{"formula": "La2BiCuS5", "sg": "Pnma", "xc": "HSE06", "computed minimum direct energy gap [eV]": 1.70, "computed band-gap energy (incl. SOC) [eV]": 1.59, "computed lowest direct energy gap with spin–orbit effects [eV]": 1.61}
{"formula": "Eu3Os2O10", "sg": "C2/m", "xc": "HSE06", "computed minimum direct energy gap [eV]": 0.59}
{"formula": "monoclinic SrPbCN₂Cl₂", "sg": "Cm, no. 8", "xc": "HSE06", "computed minimum direct energy gap [eV]": 4.02, "computed band-gap energy (incl. SOC) [eV]": 3.48, "computed lowest direct energy gap with spin–orbit effects [eV]": 3.53}
{"formula": "Ag2ZnSiSe4", "sg": "I-4", "xc": "HSE06", "computed minimum direct energy gap [eV]": 1.98, "computed band-gap energy (incl. SOC) [eV]": 1.93}